{"formula": "GaAl5P6", "sg": "P-4m2", "case": "at 4 GPa", "xc": "r2SCAN-L", "V/N [A^3/atom]": 20}
{"formula": "RhZrMg₂", "sg": "I4/mmm", "case": "(100) face, 10.7 Å thick", "xc": "r²SCAN", "surface formation energy [J m⁻²]": 1.3}
{"formula": "ScYH₂Br₄", "sg": "P6̄m2", "xc": "r2SCAN+SOC", "VB spin splitting [meV]": 0.00, "spin splitting ΔCB [meV]": 0.00}
{"formula": "TiNbSi", "sg": "I4/mmm", "case": "same cell size and shape as ZrTiSi", "xc": "HSE06", "minimum optical phonon frequency ω_min at the Γ point (imaginary modes negative) [1/cm]": 98.18}
{"formula": "NpAgNaCl₆", "sg": "P3̄1c", "xc": "r2SCAN+U", "E above hull [meV atom⁻¹]": 5, "mass per unit volume [g/cm³]": 3.99}
{"formula": "WScCa₂O₆", "sg": "P2₁/c", "xc": "r2SCAN+U", "W-projected spin moment magnitude from a calculation with spin-orbit coupling [Bohr magnetons]": 0.42, "total spin moment (SOC included) [μB per formula unit]": 0.97}
{"formula": "HgNa₂O₂", "sg": "I4/mmm", "case": "free carriers (electrons)", "xc": "HSE06+SOC", "maximum PF/τ at 300 K [×10¹⁰ W/(m K² s)]": 21, "maximum PF/τ at 600 K [×10¹⁰ W/(m K² s)]": 40, "maximum PF/τ at 900 K [×10¹⁰ W/(m K² s)]": 58}
{"formula": "tungsten disilicide (110)–single-layer WSSe (Se side down) interface", "xc": "r2SCAN+rVV10 with HSE06 band edges", "remark": "this method failed a lab check: a barrier's change between two contacts, against spectra", "φBn [eV]": 0.759, "φBp [eV]": 1.17}
{"formula": "Au₃Ca₄Ge", "sg": "Pmm2", "xc": "r²SCAN", "(ρλ)_max (worst transport axis) [×10⁻¹⁶ Ω m²]": 41.1}
{"formula": "WV", "sg": "Fd3̄m", "case": "ε_biax = -0.75% in the (111) plane", "xc": "HSE06", "minimum optical phonon frequency ω_min at the Γ point (imaginary modes negative) [1/cm]": 193.0}
{"formula": "Ni₃Mn₂Si", "sg": "P6₃/mmc", "xc": "r²SCAN", "largest sphere-integrated spin magnetisation [Bohr magnetons]": 3.88, "energy of the lowest competing magnetic order relative to the lowest altermagnetic order [meV per magnetic atom]": -75}
{"formula": "ordered Hg₀.₂₅Cd₀.₇₅S", "sg": "Pmn2₁", "xc": "HSE06", "calculated direct band gap [eV]": 1.75, "calculated band gap in the presence of spin-orbit coupling [eV]": 1.74, "calculated smallest direct gap including spin–orbit coupling (SOC) [eV]": 1.74}
{"formula": "Ge₅Si₄C", "sg": "Imm2", "case": "ε_biax = -1.5% in the (001) plane", "xc": "r²SCAN", "electronic density of states near the Fermi level (within about 0.2 eV) [states/eV per atom]": 0.042, "E_strain [meV atom⁻¹]": 5.194, "average in-plane stress (σxx + σyy)/2 (tensile > 0) [GPa]": -2.865}
{"formula": "ordered Ga₀.₈Al₀.₂Sb₀.₆As₀.₄", "sg": "Imm2", "xc": "r²SCAN", "heat of formation [eV/atom]": -0.3}
{"formula": "NpRb₂F₈", "sg": "I4/mmm", "xc": "r2SCAN+U", "E above hull [meV atom⁻¹]": 0.0, "mass per unit volume [g/cm³]": 3.85}
{"formula": "ordered Hg₀.₅Zn₀.₅Te", "sg": "P4̄m2", "xc": "phonons at Γ and the response to a field (r2SCAN)", "static dielectric constant used in AMSET": 16.8, "effective phonon energy for polar optical scattering [meV]": 12}
{"formula": "a-Si₀.₄₇Y₀.₃₁Al₀.₂₂O₁.₇₃", "xc": "r2SCAN+rVV10", "remark": "a learned potential made the glass", "mass density ρm [g/cm³]": 3.512, "Young's modulus [GPa]": 93.553, "average cation coordination": 4.923, "bond length averaged over all bonds [Å]": 1.958, "energy of formation [eV/atom]": -3.304}
{"formula": "AgAsO₂", "sg": "C2", "xc": "r²SCAN", "electric field gradient Vzz at Ag [×10²¹ V/m²]": -6.30, "EFG asymmetry (Ag)": 0.89, "electric field gradient Vzz at As [×10²¹ V/m²]": -26.6, "EFG asymmetry (As)": 0.52, "absolute value of eQV_zz/h at the arsenic nucleus [MHz]": 200, "As NQR frequency ν_NQR (highest line) [MHz]": 104}
{"formula": "AlAcO₃", "sg": "Pm3̄m", "xc": "HSE06", "calculated direct band gap [eV]": 5.59}
{"formula": "Co₂CrMo", "sg": "P4/mmm", "xc": "r²SCAN", "electric field gradient Vzz at Mo [×10²¹ V/m²]": 0.51, "EFG asymmetry (Mo)": 0.00, "absolute value of eQV_zz/h at the molybdenum nucleus [MHz]": 0.271, "Mo NQR frequency ν_NQR (highest line) [MHz]": 0.081, "electric field gradient Vzz at Cr [×10²¹ V/m²]": 0.95, "EFG asymmetry (Cr)": 0.00}
{"formula": "Sc₅Sb₄Se", "sg": "Immm", "case": "(010) face", "xc": "r2SCAN+rVV10", "vacuum work function [eV]": 3.9}
{"formula": "Ta3O5F4", "sg": "C2/m", "xc": "r²SCAN", "V/N [A^3/atom]": 15}
{"formula": "ZnMg₃Cu₄Pd", "sg": "Fmm2", "xc": "HSE06", "calculated E_gap [eV]": 0.0}
{"formula": "ZnAu₄La", "sg": "F4̄3m", "xc": "PBEsol", "V/N [A^3/atom]": 20}